Computed values

According to AM05, ZrMnGa2 (Cmmm) (remark: another spin order may be lower) has a net magnetic moment of 2.54 μB/formula unit.
According to r²SCAN, β′-CuZn has a net magnetic moment of 0.00 μB/formula unit.
At the r2SCAN+rVV10 level, PtTl6Se2 (platinum thallium selenide) (No. 148) shows a net magnetic moment of 0.00 μB/formula unit.
At the HSE level, potassium azide (No. 152) shows a net magnetic moment of 0.00 μB/formula unit.